DFT results

crystal, space group, case, functional, remark, result
alpha-Zr5Si4, -, nitrogen in an interstitial position, r2SCAN, -, binding energy for single-N insertion 1.43 eV; effective volume of one added nitrogen atom 5.0 Å^3; M_tot(host cell + one N atom) − M_tot(host cell) 0.00 μ_B
BiB4O6(OH)3, No. 2, holes in the valence band, r2SCAN + spin-orbit coupling, -, highest power factor normalised by the relaxation time at room temperature 7.8 ×10¹⁰ W/(m K² s); highest power factor normalised by the relaxation time at 600 K 13 ×10¹⁰ W/(m K² s); highest power factor normalised by the relaxation time at 900 K 16 ×10¹⁰ W/(m K² s)
C8H4F4N2O4, No. 15, -, r2SCAN+rVV10, -, closest C–H contact distance 1.09 angstrom; closest O–N contact distance 1.22 angstrom; closest C–F contact distance 1.33 angstrom; shortest C–C distance 1.38 angstrom
Cs2SCl6, Fm-3m, -, HSE06+BSE, -, lowest direct exciton binding energy 1.271 eV; lowest bright exciton energy 2.392 eV
AgSiP, R3m, -, r2SCAN, -, silver 4d occupation number per atom 9.8; barycentre of the filled part of the Ag 4d band referenced to the valence band edge Ev -3.55 eV; silicon 3p occupation number per atom 2.6; phosphorus 3p occupation number per atom 3.7; barycentre of the filled part of the P 3p band referenced to the valence band edge Ev -3.36 eV
SrNb, No. 164, -, r2SCAN, -, heat of formation 0.0 eV atom⁻¹
Ba7SrSi16, No. 6, -, PBEsol, doubtful, ⟨ε∞⟩ 14.34; static refractive index n(0) averaged over directions 3.787
Li2TiOsO6, No. 146, osmium-189 Mössbauer spectra, r2SCAN, -, δ(Os) relative to the ¹⁸⁹Ir source -0.97 mm/s